LaMg4Pd2 [P42/mnm]
functional: r²SCAN
interband ε2 (3 eV): 7.7
interband ε2 (5 eV): 4.7

PdAg5Au4 [P4/mmm]
functional: r²SCAN
elastic constant (C11): 175 GPa
elastic constant (C12): 95.4 GPa
elastic constant (C13): 120 GPa
elastic constant (C33): 153 GPa
elastic constant (C44): 45.0 GPa
elastic constant (C66): 20.1 GPa